Calculated properties

Task: estimate the r²SCAN result for NdSb₅O₁₂ [#166].
Answer: unit-cell volume (hexagonal axes) 751.1 Å³ and number of atoms in the cell 54

Q: What does GGA-PBEsol give for Ti₃V₃Al₂C₄ [#156]?
A: The volume of the unit cell (12 atoms) is 138.3 Å³.

Task: estimate the GGA-PBEsol result for L21 HfPd₂Al.
Answer: cell volume 255.7 Å³ and number of atoms in the cell 16

Q: What does r²SCAN give for FeNi4Cu [C2/m]?
A: The unit-cell volume is 130.2 Å³, the number of formula units Z is 2 and the volume per atom is 10.85 Å³.

Q: What does RPBE give for TaMo₂N₃ [#155]?
A: The conventional cell volume (hexagonal axes, 18 atoms) is 189.8 Å³.

Q: What does HSEsol+SOC give for Sc₄Ag₂NiAl [#166]?
A: The conventional cell volume (hexagonal axes) is 441.0 Å³, the number of atoms in the cell is 24 and the volume per atom is 18.37 Å³.

Q: What does r²SCAN give for CuAl₃O₆ [#7]?
A: The cell volume (Z = 8) is 696.0 Å³.

Task: estimate the PET-OMat-S (machine-learned potential) result for Mn₂SnSe₄ [#121] (remark: doubtful: it relaxed to a cell whose proportions differ from the given one's by over 8%).
Answer: cell volume V 400.2 Å³ and number of formula units Z 2

Q: What does r²SCAN give for Tl₃ScF₆ [#2]?
A: The unit cell volume is 363.4 Å³ and the number of formula units Z is 2.

Task: estimate the GGA-PBEsol result for In₂GaN₃ [#44].
Answer: unit cell volume (12 atoms) 168.1 Å³

Q: What does GGA-PBEsol give for Au₂CdSiS₄ [#31]?
A: The unit-cell volume (Z = 2) is 343.2 Å³.

Q: What does PET-MAD-S 1.6 (machine-learned potential) give for V₈Mo₃ [#12]?
A: The cell volume V is 308.8 Å³, the number of formula units Z is 2 and the volume per atom is 14.04 Å³.

Task: estimate the HSE06 result for Cd₄S₂SeTe [#82].
Answer: cell volume (16 atoms) 457.7 Å³ and volume per atom 28.61 Å³

Q: What does r2SCAN+U give for KScV3O5 [Pm]?
A: The unit-cell volume is 459.2 Å³, the number of atoms in the cell is 40 and the volume per atom is 11.48 Å³.

Q: What does GGA-PBEsol give for Bi8O8Te3Se [C2/m]?
A: The unit cell volume is 779.1 Å³, the number of formula units Z is 2 and the volume per atom is 19.48 Å³.

Task: estimate the MS0 result for Pt3Ni2Cu [P4/mmm] (remark: doubtful).
Answer: cell volume V (Z = 1) 77.36 Å³

Task: estimate the PBE+rVV10L result for Ga3Al2As5 [R3m].
Answer: unit cell volume (hexagonal axes) 702.2 Å³ and number of formula units Z 3

Task: estimate the LDA result for SrCa₂Sb₂ [#164].
Answer: unit cell volume (5 atoms) 168.9 Å³

Q: What does r²SCAN give for SnP₂S₆ [#146]?
A: The volume of the conventional unit cell (hexagonal axes, 27 atoms) is 647.5 Å³.

Q: What does GGA-PBEsol give for TiMoAl2 [Imm2]?
A: The volume of the conventional unit cell is 122.4 Å³ and the number of atoms in the cell is 8.

Task: estimate the SCAN result for RhCuAl₆ [#225].
Answer: cell volume V 462.2 Å³ and number of atoms in the cell 32

Q: What does PBE+D4 give for CuSbOSe [R3m]?
A: The conventional cell volume (hexagonal axes, Z = 3) is 226.5 Å³.

Q: What does r²SCAN give for NaCuH₂Se₂ [#5] (remark: doubtful: it relaxed to a cell whose proportions differ from the given one's by over 8%)?
A: The unit cell volume (Z = 2) is 257.7 Å³.

Q: What does GGA-PBEsol give for Li4SiO4 [Cmcm]?
A: The unit-cell volume (Z = 4) is 323.7 Å³.

Q: What does LDA give for GeSiO₄ [#4]?
A: The unit-cell volume (12 atoms) is 168.0 Å³.

Q: What does GGA-PBE give for Hf3GeO8 [Amm2]?
A: The unit cell volume (Z = 2) is 268.8 Å³.

Q: What does rVV10 give for Li₂ReBr₆ [#162] (remark: not the ground state)?
A: The volume of the conventional unit cell (9 atoms) is 232.2 Å³.

Task: estimate the GGA-PBEsol result for Ba2SrTi3O9 [Amm2].
Answer: volume of the unit cell 371.6 Å³ and number of formula units Z 2

Task: estimate the r²SCAN result for BeAlB [#216].
Answer: cell volume V (Z = 4) 121.2 Å³

Q: What does HSE06+D3 give for AuSeBr [#11]?
A: The conventional cell volume is 145.4 Å³ and the number of formula units Z is 2.

Q: What does PET-OMAD-S (machine-learned potential) give for CsCl-type AuMg?
A: The volume of the unit cell (Z = 1) is 34.46 Å³.

Task: estimate the Tersoff (force field) result for zinc oxide [#160].
Answer: unit cell volume (hexagonal axes, Z = 12) 283.0 Å³ and volume per atom 11.79 Å³